Computed values

In5Ga2As7 (space group I-4m2, #119) / DFT-HSE06 / computed band gap 0.48 eV
C14H11LiO4 (space group P-1, #2), missing H atom, site 2i at 0.03 0.44 0.92, in equilibrium with the phases into which the crystal would decompose / r2SCAN+rVV10 with HSE06 band edges / formation energy with Fermi level in mid gap 2.36 eV
I-42d CdSnP2(110) on I-42d CdSnAs2(110) / r2SCAN+rVV10 with dielectric-dependent hybrid r2SCAN band edges (remark: not checked against measurements) / valence offset (film less substrate) -0.42 eV / conduction offset (film less substrate) 0.69 eV
C12H24N10O8Zn (space group P-1, #2) / r2SCAN+rVV10 / electron density of states mass 9.8 m_e / effective density of conduction states at 300 K 7.6e+20 per cm³ / distance to the next conduction band 0.12 eV / hole mass 1.7 m_e / hole density of states mass 3.4 m_e / effective density of valence states at 300 K 1.6e+20 per cm³
Y2ScRh (space group Imm2, #44) / DFT-r2SCAN / shear modulus 34.4 GPa / Young's modulus 87.0 GPa / Poisson ratio 0.27 / density 5.53 g/cm³ / hydrostatic bulk modulus 61.0 GPa / universal anisotropy index 0.24
a-Si15.4Y12.3Al10.8O53.5N8 / r2SCAN+rVV10 (remark: a learned potential made the glass) / Cahill-Pohl minimum thermal conductivity at 300 K 1.1 W/(m K) / Cahill-Pohl minimum thermal conductivity at high temperature 1.4 W/(m K) / longitudinal speed of sound 6.44 km/s / transverse speed of sound 3.44 km/s
Fe4Rh5Pd2 (space group C2/m) / DFT-r2SCAN / electrons per atom (filled shells, Fe 3d) 6.4 / band centre from the Fermi level (filled shells, Fe 3d) -3.63 eV / electrons per atom (filled shells, Rh 4d) 8.3 / band centre from the Fermi level (filled shells, Rh 4d) -2.71 eV / electrons per atom (filled shells, Pd 4d) 9.3 / band centre from the Fermi level (filled shells, Pd 4d) -3.21 eV
YbZnPb (space group P6_3mc, #186) / DFT-r2SCAN / interband ε2 (3 eV) 16 / interband ε2 (5 eV) 5.8
CaMgGeO4 (space group Pnma, #62) / r2SCAN+rVV10 / shear modulus 55 GPa / Young's modulus 141 GPa
Co3Pt5 (space group Cmmm, #65) / r2SCAN with spin–orbit coupling / spin magnetisation 0.88 T
Sc8CTe4Se3 (space group R-3m, #166) / DFT-r2SCAN / absorption of a small sphere in water (400 to 700 nm) 15 μm²/μm³ / absorption of a small sphere in water (700 to 1350 nm) 10 μm²/μm³
TiFe2Co3 (space group Cmmm, #65) / r2SCAN with spin–orbit coupling / magnetic anisotropy constant 0.18 MJ/m³ / magnetic anisotropy energy 0.016 meV per magnetic atom / magnetic anisotropy field 0.26 T / magnetic hardness parameter 0.28 / bound on the energy product 300 kJ/m³ / spin magnetisation 1.70 T
NaLiMoCl6 (space group P-31c, #163) / r2SCAN+U shifted to the HSE06 gap / computed onset above band gap 0.24 eV / onset of direct absorption at 10 per μm 2.87 eV / direct absorption at 589 nm 0.50 per μm / efficiency of an ideal solar cell 0.5 μm thick by direct absorption 22.8 %
Fr2AgInCl6 (space group Fm-3m, #225) / PET-MAD-S 1.6 (machine-learned potential) / longitudinal speed of sound in a polycrystal 3.266 km/s / transverse speed of sound in a polycrystal 1.797 km/s / elastic Debye temperature 193.8 K
Co2Ni (space group Cmcm, #63) / DFT-PBEsol / current weighted mean free path at 300 K 64 nm / currents spin polarisation towards the majority 93 %
ordered In0.8Ga0.2P0.4Sb0.6 (space group R3m, #160), -1% biaxial strain in the (0001) plane / DFT-PBEsol / lowest optical phonon at the zone centre (negative if imaginary) 25.98 cm⁻¹
K3BaCu7S6 (space group C2/m, #12) / DFT-r2SCAN / mean electron effective mass 0.44 electron masses
Cs3RbHg2Cl8 (space group P-3m1) / r2SCAN+rVV10 / volume 36.1 Å³ per atom
Cs2CdGe (space group Cmcm) / DFT-r2SCAN / mean Bader basin volume (Cs) 42.6 Å³ / mean Bader basin volume (Cd) 36.5 Å³ / mean Bader basin volume (Ge) 44.8 Å³
YMoN3 (space group Pmc21) / DFT-r2SCAN / volume 13.0 Å³ per atom
BiRhO3 (space group Pnma), O vacancy, site 8d at 0.19 0.54 0.67, in the growth that favours it most / r2SCAN with HSE06 band edges / formation energy with Fermi level at valence band top (charge 0) 1.59 eV / formation energy with Fermi level at valence band top (charge -1) 2.62 eV / formation energy with Fermi level at valence band top (charge -2) 4.16 eV
CsLaSn2O6 (space group P4/mmm, #123), -1.5% uniaxial strain along [001] / DFT-r2SCAN / lattice constant a 4.139 Å / lattice constant c 8.099 Å / density 7.244 g/cm³ / mean distance to the nearest neighbour 2.208 Å / shortest distance from Sn to its first shell of neighbours 2.022 Å / longest distance from Sn to its first shell of neighbours 2.092 Å
2H-tungsten disulfide (space group P6_3/mmc, #194) / r2SCAN+rVV10 / gap slope with pressure -96.0 meV/GPa / computed gap slope with log volume 3.98 eV / computed least direct gap slope with log volume -0.70 eV / hydrostatic bulk modulus 41.5 GPa [experimental value: bulk modulus = 61 GPa]
Y4MnIn (space group C2/m, #12) / DFT-r2SCAN / states at the Fermi level per eV per atom of its element (Y 4d) 0.73 / states at the Fermi level per eV per atom of its element (Mn 3d) 0.54 / states at the Fermi level per eV per atom of its element (In 5s) 0.019 / states at the Fermi level per eV per atom of its element (In 5p) 0.37